DFT results

CaCuZnAl (space group #160) | r2SCAN | unit cell volume (hexagonal axes) 240.5 Å³ | number of formula units Z 3 | volume per atom 20.04 Å³
LaPd2Ga (space group #166) | HSE06 | unit cell volume (hexagonal axes, 12 atoms) 249.2 Å³
NaTaPd5 (space group #123) | r2SCAN | unit cell volume 130.3 Å³ | number of atoms in the cell 7 | volume per atom 18.61 Å³
Nb2WMo8 (space group #12) | r2SCAN | unit cell volume 352.9 Å³ | number of atoms in the cell 22 | volume per atom 16.04 Å³
dititanium nitride (Ti2N) (space group #162) | rMS-RPBEl | unit cell volume (9 atoms) 111.2 Å³ | volume per atom 12.36 Å³
WNiSi (space group #62) | r2SCAN | unit cell volume (12 atoms) 150.4 Å³
SrRuGa6 (space group #123) | r2SCAN | unit cell volume 153.8 Å³ | number of formula units Z 1
Cs2MgGeTe2Se2 (space group #9) | HSE06+D3 | unit cell volume 2267 Å³ | number of atoms in the cell 64
LaNi2Ga (space group #194) | PET-OMat-S (machine-learned potential) | unit cell volume 146.8 Å³ | number of formula units Z 2
monoclinic thorium dicarbide | BLYP | unit cell volume 197.8 Å³ | number of atoms in the cell 12
MgMnSe2 (space group #115) | r²SCAN+rVV10 | unit cell volume (Z = 1) 101.3 Å³
rubidium perrhenate (RbReO4) (space group #88) | r2SCAN | unit cell volume (24 atoms) 452.2 Å³ | volume per atom 18.84 Å³
potassium borohydride (KBH4) (space group #156) | r²SCAN+rVV10 | unit cell volume 69.00 Å³ | number of atoms in the cell 6 | volume per atom 11.50 Å³
PtNiSi2 (space group #26) | PET-OMAD-S (machine-learned potential) | unit cell volume 106.6 Å³ | number of formula units Z 2
Cd8SeTe7 (space group #25) | SevenNet-0 (machine-learned potential) | unit cell volume (16 atoms) 569.4 Å³ | volume per atom 35.59 Å³
Rh3Zn2As (space group #164) | PET-OMAD-S (machine-learned potential) | unit cell volume (Z = 1) 80.21 Å³ | volume per atom 13.37 Å³
La2MgCoTe (space group #123) | r²SCAN+rVV10 | unit cell volume 131.2 Å³ | number of formula units Z 1
Y4Zr3ScP4 (space group #12) | PBEsol | unit cell volume (24 atoms) 482.3 Å³
CdI2-type hafnium diselenide | r²SCAN+D3(BJ) | unit cell volume 75.25 Å³ | number of atoms in the cell 3
MgCd2SeTe2 (space group Cm) | PBE | unit cell volume (12 atoms) 403.1 Å³
SrAl2ZrO6 (space group #121) | MACE-MPA-0 (machine-learned potential) | unit cell volume 209.3 Å³ | number of formula units Z 2
SrAlH4Cl (space group Pmmn) | PBE | unit cell volume 206.5 Å³ | number of atoms in the cell 14 | volume per atom 14.75 Å³
Ga2B2AsSb3 (space group #160) | LDA | unit cell volume (hexagonal axes) 505.8 Å³ | number of atoms in the cell 24
Rh3Mg2In (space group #123) | PET-MAD-S 1.6 (machine-learned potential) | unit cell volume 91.80 Å³ | number of formula units Z 1
LiBC2O6 (space group #34) | PBE0 | unit cell volume 197.0 Å³ | number of atoms in the cell 20
Zr2SnS2Se4 (space group P3m1) | rVV10 | unit cell volume 229.1 Å³ | number of atoms in the cell 9
LiCoSe (space group #51) | r2SCAN | unit cell volume (Z = 4) 186.6 Å³
BaSc2(TeO3)4 (space group P-1) | r²SCANh | unit cell volume (Z = 1) 321.1 Å³ | volume per atom 16.90 Å³
AgFe11O17 (space group Cm) | PBE+U | unit cell volume (58 atoms) 743.0 Å³ | volume per atom 12.81 Å³
rock-salt lithium bromide | optB88-vdW | unit cell volume 163.8 Å³ | number of atoms in the cell 8
NbSn2S6 (space group C2/m) | r²SCAN+D3(BJ) | unit cell volume (Z = 2) 400.4 Å³ | volume per atom 22.24 Å³
half-Heusler titanium nickel tin | PBE | unit cell volume (12 atoms) 210.5 Å³